DFT results

1. AlGeO3 (space group No. 162), holes: HSE06+SOC Seebeck coefficient at 900 K (doping 1e+18 per cm³) 663 μV/K, Seebeck coefficient at 900 K (doping 1e+19 per cm³) 465 μV/K, Seebeck coefficient at 900 K (doping 1e+20 per cm³) 277 μV/K, Seebeck coefficient at 900 K (doping 1e+21 per cm³) 141 μV/K
2. Nd2O2S (space group P-3m1), holes: HSE06 hybrid DFT Seebeck coefficient at 900 K (doping 1e+18 per cm³) 737 μV/K, Seebeck coefficient at 900 K (doping 1e+19 per cm³) 539 μV/K, Seebeck coefficient at 900 K (doping 1e+20 per cm³) 341 μV/K, Seebeck coefficient at 900 K (doping 1e+21 per cm³) 150 μV/K
3. Sc2P3N7 (space group No. 113), holes: r²SCAN+SOC Seebeck coefficient at 900 K (doping 1e+18 per cm³) 792 μV/K, Seebeck coefficient at 900 K (doping 1e+19 per cm³) 594 μV/K, Seebeck coefficient at 900 K (doping 1e+20 per cm³) 396 μV/K, Seebeck coefficient at 900 K (doping 1e+21 per cm³) 206 μV/K
4. TeSe3O (space group P1), electrons: r²SCAN+SOC (remark: The undoped crystal's own electrons and holes change the coefficient by 10 μV/K or more up to 10¹⁸ per cm³ at 900 K, and the second set's often at heavier doping and lower temperature too. Those values hang on the gap, and on giving electrons and holes the same relaxation time. r2SCAN usually makes a gap too narrow. HSE06 gives these bands a gap of 1.70 eV) Seebeck coefficient at 900 K (doping 1e+18 per cm³) -694 μV/K, Seebeck coefficient at 900 K (doping 1e+19 per cm³) -537 μV/K, Seebeck coefficient at 900 K (doping 1e+20 per cm³) -340 μV/K, Seebeck coefficient at 900 K (doping 1e+21 per cm³) -148 μV/K
5. AgMgGaSe3 (space group Cm), electrons: HSE06+SOC Seebeck coefficient at 900 K (doping 1e+18 per cm³) -415 μV/K, Seebeck coefficient at 900 K (doping 1e+19 per cm³) -226 μV/K, Seebeck coefficient at 900 K (doping 1e+20 per cm³) -97 μV/K
6. B-Ta2O5 (space group C2/c), electrons: r²SCAN+SOC Seebeck coefficient at 900 K (doping 1e+18 per cm³) -831 μV/K, Seebeck coefficient at 900 K (doping 1e+19 per cm³) -632 μV/K, Seebeck coefficient at 900 K (doping 1e+20 per cm³) -434 μV/K, Seebeck coefficient at 900 K (doping 1e+21 per cm³) -235 μV/K
7. SrCuAs (space group P63/mmc), electrons: r²SCAN+SOC (remark: The undoped crystal's own electrons and holes change the coefficient by 10 μV/K or more up to 10¹⁹ per cm³ at 300 K, up to 10²⁰ at 600 K and up to 10²⁰ at 900 K, and the second set's often at heavier doping and lower temperature too. Those values, of which some even have their sign reversed, hang on the gap, and on giving electrons and holes the same relaxation time. r2SCAN usually makes a gap too narrow. HSE06 gives these bands a gap of 0.49 eV) Seebeck coefficient at 900 K (doping 1e+18 per cm³) 50 μV/K, Seebeck coefficient at 900 K (doping 1e+19 per cm³) 37 μV/K, Seebeck coefficient at 900 K (doping 1e+20 per cm³) -87 μV/K, Seebeck coefficient at 900 K (doping 1e+21 per cm³) -148 μV/K
8. ZnBeGe2As4 (space group No. 82), electrons as charge carriers: HSE06+SOC Seebeck coefficient at 900 K (doping 1e+18 per cm³) -616 μV/K, Seebeck coefficient at 900 K (doping 1e+19 per cm³) -422 μV/K, Seebeck coefficient at 900 K (doping 1e+20 per cm³) -251 μV/K, Seebeck coefficient at 900 K (doping 1e+21 per cm³) -131 μV/K
9. Zr2ON2 (space group P1), electrons: r²SCAN+SOC Seebeck coefficient at 900 K (doping 1e+18 per cm³) -592 μV/K, Seebeck coefficient at 900 K (doping 1e+19 per cm³) -394 μV/K, Seebeck coefficient at 900 K (doping 1e+20 per cm³) -205 μV/K, Seebeck coefficient at 900 K (doping 1e+21 per cm³) -50 μV/K
10. eta-carbide Cr3Nb3C, holes: r²SCAN+SOC (remark: The undoped crystal's own electrons and holes change the coefficient by 10 μV/K or more up to 10²¹ per cm³ at 300 K, up to 10²¹ at 600 K and up to 10²¹ at 900 K, and the second set's often at heavier doping and lower temperature too. Those values, of which some even have their sign reversed, hang on the overlap, and on giving electrons and holes the same relaxation time. r2SCAN can close a real gap. HSE06 gives these bands no gap) Seebeck coefficient at 900 K (doping 1e+18 per cm³) -17 μV/K, Seebeck coefficient at 900 K (doping 1e+19 per cm³) -17 μV/K, Seebeck coefficient at 900 K (doping 1e+20 per cm³) -16 μV/K, Seebeck coefficient at 900 K (doping 1e+21 per cm³) -4 μV/K
11. ordered Ga0.125Al0.875N (space group No. 8), holes: r²SCAN+SOC Seebeck coefficient at 900 K (doping 1e+18 per cm³) 762 μV/K, Seebeck coefficient at 900 K (doping 1e+19 per cm³) 564 μV/K, Seebeck coefficient at 900 K (doping 1e+20 per cm³) 369 μV/K, Seebeck coefficient at 900 K (doping 1e+21 per cm³) 200 μV/K
12. LuSBr (space group Pmmn), electrons: HSE06+SOC Seebeck coefficient at 900 K (doping 1e+18 per cm³) -746 μV/K, Seebeck coefficient at 900 K (doping 1e+19 per cm³) -548 μV/K, Seebeck coefficient at 900 K (doping 1e+20 per cm³) -353 μV/K, Seebeck coefficient at 900 K (doping 1e+21 per cm³) -175 μV/K
13. TiAl2CaO6 (space group No. 15), holes: HSE06+SOC (remark: The holes are so heavy that they may hop rather than move in bands, which the calculation assumes) Seebeck coefficient at 900 K (doping 1e+18 per cm³) 850 μV/K, Seebeck coefficient at 900 K (doping 1e+19 per cm³) 651 μV/K, Seebeck coefficient at 900 K (doping 1e+20 per cm³) 453 μV/K, Seebeck coefficient at 900 K (doping 1e+21 per cm³) 256 μV/K
14. InAuBa2O4 (space group No. 123), electrons as charge carriers: HSE06+SOC Seebeck coefficient at 900 K (doping 1e+18 per cm³) -698 μV/K, Seebeck coefficient at 900 K (doping 1e+19 per cm³) -500 μV/K, Seebeck coefficient at 900 K (doping 1e+20 per cm³) -304 μV/K, Seebeck coefficient at 900 K (doping 1e+21 per cm³) -123 μV/K
15. NbTa2O7F (space group No. 65), electrons as charge carriers: HSE06+SOC Seebeck coefficient at 900 K (doping 1e+18 per cm³) -648 μV/K, Seebeck coefficient at 900 K (doping 1e+19 per cm³) -450 μV/K, Seebeck coefficient at 900 K (doping 1e+20 per cm³) -259 μV/K, Seebeck coefficient at 900 K (doping 1e+21 per cm³) -88 μV/K
16. Ag2GeTe3 (space group Cmc21), holes: HSE06+SOC Seebeck coefficient at 900 K (doping 1e+18 per cm³) 38 μV/K, Seebeck coefficient at 900 K (doping 1e+19 per cm³) 325 μV/K, Seebeck coefficient at 900 K (doping 1e+20 per cm³) 221 μV/K, Seebeck coefficient at 900 K (doping 1e+21 per cm³) 88 μV/K
17. PbFCl-type PrOCl (space group P4/nmm), electrons: HSE06 hybrid DFT Seebeck coefficient at 900 K (doping 1e+18 per cm³) -555 μV/K, Seebeck coefficient at 900 K (doping 1e+19 per cm³) -358 μV/K, Seebeck coefficient at 900 K (doping 1e+20 per cm³) -177 μV/K, Seebeck coefficient at 900 K (doping 1e+21 per cm³) -107 μV/K
18. wurtzite-stannite HgCu2SiSe4, electrons as charge carriers: r²SCAN+SOC (remark: The undoped crystal's own electrons and holes change the coefficient by 10 μV/K or more up to 10¹⁸ per cm³ at 600 K and up to 10¹⁹ at 900 K, and the second set's often at heavier doping and lower temperature too. Those values hang on the gap, and on giving electrons and holes the same relaxation time. r2SCAN usually makes a gap too narrow. HSE06 gives these bands a gap of 1.01 eV) Seebeck coefficient at 900 K (doping 1e+18 per cm³) -154 μV/K, Seebeck coefficient at 900 K (doping 1e+19 per cm³) -159 μV/K, Seebeck coefficient at 900 K (doping 1e+20 per cm³) -98 μV/K
19. ordered Mg0.75Cd0.25S (space group No. 215), holes: HSE06+SOC Seebeck coefficient at 900 K (doping 1e+18 per cm³) 819 μV/K, Seebeck coefficient at 900 K (doping 1e+19 per cm³) 620 μV/K, Seebeck coefficient at 900 K (doping 1e+20 per cm³) 423 μV/K, Seebeck coefficient at 900 K (doping 1e+21 per cm³) 229 μV/K
20. BaF4 (space group P21/m), electrons: r²SCAN+SOC Seebeck coefficient at 900 K (doping 1e+18 per cm³) -882 μV/K, Seebeck coefficient at 900 K (doping 1e+19 per cm³) -684 μV/K, Seebeck coefficient at 900 K (doping 1e+20 per cm³) -485 μV/K, Seebeck coefficient at 900 K (doping 1e+21 per cm³) -284 μV/K
21. SnIn2ZnAs4 (space group No. 121), holes: HSE06+SOC Seebeck coefficient at 900 K (doping 1e+18 per cm³) 106 μV/K, Seebeck coefficient at 900 K (doping 1e+19 per cm³) 408 μV/K, Seebeck coefficient at 900 K (doping 1e+20 per cm³) 237 μV/K, Seebeck coefficient at 900 K (doping 1e+21 per cm³) 102 μV/K
22. hexagonal MgB2, holes: HSE06+SOC Seebeck coefficient at 900 K (doping 1e+18 per cm³) 8 μV/K, Seebeck coefficient at 900 K (doping 1e+19 per cm³) 8 μV/K, Seebeck coefficient at 900 K (doping 1e+20 per cm³) 8 μV/K, Seebeck coefficient at 900 K (doping 1e+21 per cm³) 8 μV/K
23. ordered ZnTe0.5S0.5 (space group No. 8), electrons as charge carriers: r²SCAN+SOC Seebeck coefficient at 900 K (doping 1e+18 per cm³) -411 μV/K, Seebeck coefficient at 900 K (doping 1e+19 per cm³) -223 μV/K, Seebeck coefficient at 900 K (doping 1e+20 per cm³) -100 μV/K
24. PtP2O7 (space group No. 14), electrons as charge carriers: HSE06+SOC Seebeck coefficient at 900 K (doping 1e+18 per cm³) -710 μV/K, Seebeck coefficient at 900 K (doping 1e+19 per cm³) -512 μV/K, Seebeck coefficient at 900 K (doping 1e+20 per cm³) -318 μV/K, Seebeck coefficient at 900 K (doping 1e+21 per cm³) -148 μV/K
25. beta-VAg3O4, holes: HSE06+SOC Seebeck coefficient at 900 K (doping 1e+18 per cm³) 800 μV/K, Seebeck coefficient at 900 K (doping 1e+19 per cm³) 602 μV/K, Seebeck coefficient at 900 K (doping 1e+20 per cm³) 404 μV/K, Seebeck coefficient at 900 K (doping 1e+21 per cm³) 209 μV/K
26. X2-Sc2SiO5 (space group C2/c), holes: r²SCAN+SOC Seebeck coefficient at 900 K (doping 1e+18 per cm³) 813 μV/K, Seebeck coefficient at 900 K (doping 1e+19 per cm³) 615 μV/K, Seebeck coefficient at 900 K (doping 1e+20 per cm³) 416 μV/K, Seebeck coefficient at 900 K (doping 1e+21 per cm³) 218 μV/K
27. beta-SnF2 (space group P212121), holes: r²SCAN+SOC Seebeck coefficient at 900 K (doping 1e+18 per cm³) 697 μV/K, Seebeck coefficient at 900 K (doping 1e+19 per cm³) 499 μV/K, Seebeck coefficient at 900 K (doping 1e+20 per cm³) 304 μV/K, Seebeck coefficient at 900 K (doping 1e+21 per cm³) 131 μV/K
28. SnTi4O10 (space group No. 2), holes: r²SCAN+SOC Seebeck coefficient at 900 K (doping 1e+18 per cm³) 714 μV/K, Seebeck coefficient at 900 K (doping 1e+19 per cm³) 516 μV/K, Seebeck coefficient at 900 K (doping 1e+20 per cm³) 319 μV/K, Seebeck coefficient at 900 K (doping 1e+21 per cm³) 138 μV/K
29. Bi2TmO4Br (space group No. 123), holes: HSE06 hybrid DFT Seebeck coefficient at 900 K (doping 1e+18 per cm³) 724 μV/K, Seebeck coefficient at 900 K (doping 1e+19 per cm³) 526 μV/K, Seebeck coefficient at 900 K (doping 1e+20 per cm³) 331 μV/K, Seebeck coefficient at 900 K (doping 1e+21 per cm³) 155 μV/K
30. AgCaSb (space group No. 62), electrons as charge carriers: r²SCAN+SOC (remark: The undoped crystal's own electrons and holes change the coefficient by 10 μV/K or more up to 10¹⁹ per cm³ at 300 K, up to 10¹⁹ at 600 K and up to 10²⁰ at 900 K, and the second set's often at heavier doping and lower temperature too. Those values, of which some even have their sign reversed, hang on the gap, and on giving electrons and holes the same relaxation time. r2SCAN usually makes a gap too narrow. HSE06 gives these bands a gap of 0.33 eV) Seebeck coefficient at 900 K (doping 1e+18 per cm³) 4 μV/K, Seebeck coefficient at 900 K (doping 1e+19 per cm³) -39 μV/K, Seebeck coefficient at 900 K (doping 1e+20 per cm³) -210 μV/K, Seebeck coefficient at 900 K (doping 1e+21 per cm³) -107 μV/K
31. ZrPbO3 (space group No. 55), electrons as charge carriers: r²SCAN+SOC Seebeck coefficient at 900 K (doping 1e+18 per cm³) -566 μV/K, Seebeck coefficient at 900 K (doping 1e+19 per cm³) -370 μV/K, Seebeck coefficient at 900 K (doping 1e+20 per cm³) -194 μV/K, Seebeck coefficient at 900 K (doping 1e+21 per cm³) -71 μV/K
32. RhGaZn3O6 (space group No. 160), electrons as charge carriers: r²SCAN+SOC (remark: The undoped crystal's own electrons and holes change the coefficient by 10 μV/K or more up to 10¹⁸ per cm³ at 900 K, and the second set's often at heavier doping and lower temperature too. Those values hang on the gap, and on giving electrons and holes the same relaxation time. r2SCAN usually makes a gap too narrow. HSE06 gives these bands a gap of 2.30 eV) Seebeck coefficient at 900 K (doping 1e+18 per cm³) -436 μV/K, Seebeck coefficient at 900 K (doping 1e+19 per cm³) -302 μV/K, Seebeck coefficient at 900 K (doping 1e+20 per cm³) -128 μV/K